Computed values

r2SCAN run on tetragonal Hf2ZrLiN (hafnium zirconium lithium nitride) [P4/mmm] finished: cell volume V (Z = 1) = 87.28 Å³, volume per atom = 17.46 Å³
AM05 run on hexagonal Pd2Pb intermetallic [P6_3/mmc] finished: cell volume V = 104.5 Å³, number of formula units Z = 2
HSE06 run on monoclinic Al1 In3 P3 Sb1 [Pm] finished: cell volume V = 210.2 Å³, number of formula units Z = 1, volume per atom = 26.27 Å³
HSE06 run on tetragonal AgZn2InSe4 (silver zinc indium selenide) [I-42m] finished: cell volume V (Z = 2) = 409.1 Å³
PET-MAD-S 1.6 (machine-learned potential) run on KBaBi [F-43m] finished: cell volume V (Z = 4) = 585.6 Å³, volume per atom = 48.80 Å³
r2SCAN run on orthorhombic ordered Zr0.5Ti0.5O2 [P2_12_12] finished: cell volume V = 136.4 Å³, number of atoms in the cell = 12
r²SCAN+U+rVV10 run on monoclinic KCoIrCl6 (potassium cobalt iridium chloride) [C2] finished: cell volume V = 458.5 Å³, number of formula units Z = 2
HSE06 run on orthorhombic SrAgCuSi2 (strontium silver copper silicide) [F222] finished: cell volume V (Z = 4) = 379.7 Å³, volume per atom = 18.99 Å³
r²SCAN+U+rVV10 run on orthorhombic Ge2 Li1 Mn1 O6 [Cmce] finished: cell volume V (Z = 4) = 449.6 Å³, volume per atom = 11.24 Å³
PBE+D3(BJ) run on monoclinic S1 Se3 Sn1 Zr1 [Cm] finished: cell volume V = 588.1 Å³, number of formula units Z = 4
r²SCAN-L run on tetragonal Al1 B1 Ga2 P4 [I-42m] finished: cell volume V (Z = 2) = 285.3 Å³, volume per atom = 17.83 Å³
r2SCAN run on tetragonal ordered RbSr0.5Ca0.5As [P-4m2] finished: cell volume V = 224.1 Å³, number of atoms in the cell = 6, volume per atom = 37.35 Å³
PBE+D4 run on monoclinic ordered Ga0.75Al0.25As0.5P0.5 [Cm] finished: cell volume V (16 atoms) = 344.5 Å³
HSE06 run on tetragonal Al4 Ba2 Ca2 Ga3 In1 [I4mm] finished: cell volume V = 634.1 Å³, number of formula units Z = 2
MACE-MPA-0 (machine-learned potential) run on trigonal CrFeAs2 (chromium iron arsenide) [P-3m1] (remark: doubtful: it relaxed to a cell whose proportions differ from the given one's by over 8%) finished: cell volume V (4 atoms) = 60.27 Å³, volume per atom = 15.07 Å³
B3LYP run on hexagonal IrSi3 (iridium trisilicide) [P6_3mc] finished: cell volume V (8 atoms) = 131.0 Å³